Calculated properties

cubic barium titanate
functional: DFT (PBEsol)
volume of the unit cell: 62.57 Å³
number of formula units Z: 1